We ran r²SCAN+D4 on HBO2 (Cc) and found that its volume of the unit cell is 110.7 Å³, its number of atoms in the cell is 16 and its volume per atom is 6.920 Å³.

We ran r²SCAN+rVV10 on LiTl2Br3 (Cmcm) and found that its volume of the unit cell is 713.3 Å³, its number of formula units Z is 4 and its volume per atom is 29.72 Å³.